According to r²SCAN, Al2(HPO4)(H2PO4)(PO4) in P1 has a D_calc of 1.99 g/cm^3 and a cohesive energy per atom of 5.27 eV/atom.
According to PET-OMAD, quasi-harmonic to first order (on a structure that the potential relaxed and DFT didn't), tantalum orthoborate (TaBO4) in I41/amd has an average linear thermal expansion coefficient at 300 K (machine-learning potential) of 3.2 ×10⁻⁶ K⁻¹, an average linear CTE (300–1000 K, MLIP) of 4.8 ×10⁻⁶ K⁻¹, a Grüneisen parameter γ at 300 K (MLIP) of 0.90, a lattice thermal expansion coefficient (1/a)(da/dT) at 300 K with an ML potential of 3.3 ×10⁻⁶ K⁻¹, a b-axis CTE at 300 K (ML potential) of 3.3 ×10⁻⁶ K⁻¹ and a MLIP-predicted c-axis CTE at 300 K of 2.8 ×10⁻⁶ K⁻¹.